DFT results

Lu₂CCl₂ [R-3m, #166] by optB88-vdW => volume of the conventional unit cell (hexagonal axes, 15 atoms) 299.3 Å³
Mg₂Zn₃CdSe₄Te₂ [Cm, #8] by r2SCAN => unit cell volume (24 atoms) 648.1 Å³
CsAlI₄ [P2₁/m, #11] by r²SCAN+rVV10 => unit cell volume (12 atoms) 536.3 Å³
L12 TaRh₃ by PET-OMAD-S (machine-learned potential) => unit cell volume 56.77 Å³, number of formula units Z 1, volume per atom 14.19 Å³
TlCuZrS₃ [Cmcm, #63] by PBE => unit cell volume (24 atoms) 528.2 Å³, volume per atom 22.01 Å³
CuP₄S₃Br [P-1, #2] by r²SCAN+rVV10 => unit-cell volume (36 atoms) 842.0 Å³
TaSi₆C₃Ge₄ [R3m, #160] by PBEsol => volume of the unit cell (hexagonal axes) 685.5 Å³, number of formula units Z 3
Ca₃NSb [P6₃/mmc, #194] by PET-MAD-S 1.6 (machine-learned potential) => unit cell volume (10 atoms) 241.8 Å³, volume per atom 24.18 Å³
Zn₂SSe [P3m1, #156] by PBE => cell volume 350.1 Å³, number of formula units Z 4
C15H11CrNO3 [P-1] by r²SCAN+rVV10 => cell volume V 617.5 Å³, number of atoms in the cell 62, volume per atom 9.960 Å³
VWMnGe [F-43m, #216] by SCAN (remark: not the ground state; doubtful) => volume of the unit cell 210.4 Å³, number of formula units Z 4
Cs2AuInBr6 [Fm-3m] by LDA => cell volume V (40 atoms) 1238 Å³, volume per atom 30.95 Å³